Simulation summary

According to r2SCAN+rVV10, C2/c Ta2O5(100) on C2/c SnNb2O6(100) has a work of separation of 0.50 J/m², a shortest distance across of 2.55 Å and an interface dipole of 0.44 eV.
At the r2SCAN+rVV10 level, hexagonal WN(0001)/fcc Co(111) shows a work of separation of 5.86 J/m², a shortest distance across of 2.42 Å and a contact potential of 0.07 eV.
According to r2SCAN+rVV10, cubic ThO$_2$(110)/cubic Cu$_3$VS$_4$(110) has a work of separation of 1.02 J/m², a shortest distance across of 1.89 Å and an interface dipole of -1.56 eV.
At the r2SCAN+rVV10 level, orthorhombic Sr$_3$P$_4$(010)/tetragonal SnO$_2$(101) shows a work of separation of 1.33 J/m², a shortest distance across of 2.36 Å and an interface dipole of -1.96 eV.
At the r2SCAN+rVV10 level, C2/m NbSb2(20-1) on Pbca ZnAs(001) (remark: this method failed a lab check: work of separation) shows a work of separation of 0.90 J/m².
At the r2SCAN+rVV10 level, trigonal BaMg$_2$Sb$_2$(0001)/tetragonal Bi$_2$OS$_2$(001) shows a work of separation of 0.67 J/m² and a shortest distance across of 2.58 Å.
At the r2SCAN+rVV10 level, P63/mmc NbSe2(0001) on F-43m BeSe(100), fit 3 (remark: this method failed a lab check: work of separation) shows a work of separation of 0.383 J/m².
According to r2SCAN+rVV10, B3 BeTe(110)/tetragonal AlInAs$_2$(100) [zincblende (110)], lattice match 3 has a work of separation of 0.58 J/m², a shortest distance across of 2.23 Å and an interface dipole of -0.17 eV.
At the r2SCAN+rVV10 level, rhombohedral CuAlO$_2$(01$\bar{1}$2)/orthorhombic GeS(100) shows a work of separation of 0.524 J/m², a shortest distance across of 2.69 Å and an interface dipole of 0.0503 eV.
At the r2SCAN+rVV10 level, hexagonal CuScO$_2$(11$\bar{2}$0)/cubic SiGe(110) shows a work of separation of 1.32 J/m², a shortest distance across of 1.68 Å and an interface dipole of -1.34 eV.
At the r2SCAN+rVV10 level, P6/mmm LaGa2(10-11) on P63/mmc Ti2AlC(0001) shows a work of separation of 2.90 J/m², a shortest distance across of 2.57 Å and a contact potential of -1.13 eV.
At the r2SCAN+rVV10 level, cubic ScSb(100)/body-centered cubic W(110) shows a work of separation of 2.70 J/m², a shortest distance across of 2.68 Å and a contact potential of -0.68 eV.
According to r2SCAN+rVV10, Fm-3m YSb(100) on P-1 HfZrO4(110) [baddeleyite (110)] (remark: this method failed a lab check: work of separation) has a work of separation of 0.93 J/m².
According to r2SCAN+rVV10, Pnma Ca2Ge(001) on I4/mmm Ba2HfS4(001) has a work of separation of 0.76 J/m², a shortest distance across of 2.73 Å and an interface dipole of 0.07 eV.
According to r2SCAN+rVV10, Im-3m Mo(110) on Pnma YScO3(100) (remark: this method failed a lab check: work of separation) has a work of separation of 2.00 J/m².
According to r2SCAN+rVV10, rhombohedral Y$_2$C(0001)/cubic TiN(100) has a work of separation of 1.98 J/m², a shortest distance across of 2.46 Å and a contact potential of 1.29 eV.
According to r2SCAN+rVV10, α-Li$_2$O(111)/orthorhombic CaSc$_2$O$_4$(100) has a work of separation of 0.952 J/m², a shortest distance across of 1.84 Å and an interface dipole of -1.43 eV.
According to r2SCAN+rVV10, Fm-3m YP(100) on R3m MoS2(0001) (remark: this method failed a lab check: work of separation) has a work of separation of 0.44 J/m².
At the r2SCAN+rVV10 level, anti-ThCr2Si2-type Gd$_2$BiO$_2$(103)/orthorhombic SrGd$_2$O$_4$(001) (remark: this method failed a lab check: work of separation) shows a work of separation of 1.36 J/m².
At the r2SCAN+rVV10 level, hexagonal Cd(0001)/tetragonal NbP(101) shows a work of separation of 1.48 J/m², a shortest distance across of 2.64 Å and a contact potential of -0.644 eV.
At the r2SCAN+rVV10 level, cubic CuCl(110)/cubic SiGe(110), lattice match 2 shows a work of separation of 1.23 J/m², a shortest distance across of 2.13 Å and an interface dipole of -0.02 eV.
According to r2SCAN+rVV10, hexagonal Ti(0001)/tetragonal CuAlS$_2$(101) (remark: this method failed a lab check: work of separation) has a work of separation of 2.51 J/m².
According to r2SCAN+rVV10, cubic Rb$_2$O(100)/tetragonal MgF$_2$(100), lattice match 3 has a work of separation of 0.212 J/m², a shortest distance across of 2.97 Å and an interface dipole of -1.25 eV.
According to r2SCAN+rVV10, bct In(101)/D03 Fe$_3$Si(100) has a work of separation of 2.56 J/m², a shortest distance across of 2.64 Å and a contact potential of -0.288 eV.
At the r2SCAN+rVV10 level, orthorhombic K$_2$PtS$_2$(001)/cubic SnTe(100) shows a work of separation of 0.385 J/m², a shortest distance across of 3.44 Å and an interface dipole of -1.67 eV.
According to r2SCAN+rVV10, hexagonal AuSn(10$\bar{1}$1)/face-centered cubic Pt(110), lattice match 3 has a work of separation of 3.51 J/m², a shortest distance across of 2.60 Å and a contact potential of -1.03 eV.
According to r2SCAN+rVV10, cubic LaTe(100)/fcc Cu(111), lattice match 4 has a work of separation of 1.66 J/m², a shortest distance across of 2.72 Å and a contact potential of -1.79 eV.
At the r2SCAN+rVV10 level, P4/mmm TaRu(101) on Fm-3m LuS(100) shows a work of separation of 2.21 J/m², a shortest distance across of 2.45 Å and a contact potential of 2.15 eV.
At the r2SCAN+rVV10 level, Pt(001) in contact with OsO$_2$(110) shows a work of separation of 2.18 J/m², a work of adhesion (at most twice the metal's surface energy) of 2.18 J/m², a contact angle of 97 degrees and a spacing of 1.58 Å.
At the r2SCAN+rVV10 level, Fm-3m Co2FeAl(110) on P21/m Bi2In4S9(001) (remark: this method failed a lab check: work of separation) shows a work of separation of 2.05 J/m².
According to r2SCAN+rVV10, rhombohedral Ga$_2$O$_3$(0001)/orthorhombic Ca$_3$VN$_3$(010) has a work of separation of 2.46 J/m², a shortest distance across of 1.94 Å and an interface dipole of 1.76 eV.
At the r2SCAN+rVV10 level, Pd(001) in contact with MgGa$_2$O$_4$(001) (remark: this method failed a lab check: a work of adhesion's change between two substrates) shows a work of separation of 1.14 J/m², a work of adhesion (at most twice the metal's surface energy) of 1.14 J/m² and a contact angle of 117 degrees.